With HSE, we obtain for BiSc2OsO8 (Cmmm) a size of the largest magnetic moment inside any osmium atomic sphere of 0.51 Bohr magnetons.
Calculations on Li2Mg3PaSe6 (C2/m) with r²SCAN yield an abs(m_spin) on Pa (SOC) of 0.91 Bohr magnetons.
Calculations on amorphous In74Si18Sn8 oxide with r2SCAN+rVV10 (remark: a learned potential made the glass) yield a mass density of 6.130 g/cm3, a modulus of elasticity of 104.566 GPa, a ⟨CN_cation⟩ of 5.388, an average nearest-neighbor bond length of 2.080 Å and an energy of formation from the elements of -2.023 eV per atom.
Calculations on Ca2SnO4 (Imma) (evaluated at temperature T = 600 K) with r²SCAN yield a phonon frequency at 50% of cumulative κ_lat (grain size 100 nm) of 82 1/cm and a phonon frequency at 90% of cumulative κ_lat (grain size 100 nm) of 249 1/cm.
Calculations on ScMgB4 (P6/mmm) with r²SCAN yield a resistivity–mean free path product along the worst axis of 28.8 ×10⁻¹⁶ Ω m².
Calculations on NaLi6SbO6 (R-3m) with r²SCAN yield an electron mass m* in the basal (ab) plane of 0.46 m0 and an electron effective mass along [001] of 0.58 m0.
Calculations on a substitutional In impurity at the Ga site (In_Ga) (site 2 of 2) in Ga2Al3BAs6 (Pm) (sublattice concentration 1/4) with DD-RSH-CAM yield a calculated width of the largest electronic gap close to EF of 1.077 eV and a calculated energy gap between occupied and unoccupied states of 1.077 eV.
With r²SCAN, we obtain for the (1 1 1) facet of MnP-type NiGe (NM calculation) an electron work function of 4.66 eV.
With r2SCAN+U, we obtain for Fe2Ti3V(PO4)6 (P1) a net magnetic moment μ of 0.14 μB/atom.
With HSE, we obtain for K2IrTa3O12 (R-3m) a calculated bandgap Eg for a single spin orientation of 1.97 eV.
With r2SCAN+rVV10, we obtain for Ba5As2O2 (Fmmm) an EFG Vzz (As) of -4.49 ×10²¹ V/m², an As quadrupolar asymmetry parameter ηQ of 0.05, an absolute value of the nuclear quadrupole coupling constant of arsenic of 33.8 MHz and a highest-frequency As NQR line of 16.9 MHz.
With r2SCAN+rVV10, we obtain for Ba3BPS7 (Pnma) a distance to the convex hull of 0.0 meV/atom, an atomisation energy per atom of 4.77 eV per atom and a ρ of 3.67 g/cm3.
Calculations on non-crystalline Si0.8Mg0.2O0.257N1.029 with r2SCAN with HSE06's shift (remark: a learned potential made the glass) yield a calculated optical band gap (Tauc) of 4.866 eV and a refractive index (633 nm) of 1.939.
Calculations on ScZn2Al (Cmcm) with r²SCAN yield an unscreened Drude plasma energy of 4.87 eV, a minimum principal-axis bare plasma energy ħω_p,min of 4.63 eV, a ħω of the lowest plasmon of 14.19 eV, a −Re(ε)/Im(ε) at a wavelength of 633 nm of 0.26, a fraction of incident sunlight absorbed by an opaque specimen of 38 % and a daylight transmittance of a 10 nm film of 22 %.
With r2SCAN+U, we obtain for the (111) surface of FeSbO4 (Cmmm) (ending in 2 O over FeSb) a surface energy of 1.56 J m-2.
With r2SCAN+SOC, we obtain for conduction electrons in MgAsS3 (C2/m) a S (900 K, doping 1e+18 cm⁻³) of -710 μV K⁻¹, a S (900 K, doping 1e+19 cm⁻³) of -512 μV K⁻¹, a S (900 K, doping 1e+20 cm⁻³) of -316 μV K⁻¹ and a S (900 K, doping 1e+21 cm⁻³) of -138 μV K⁻¹.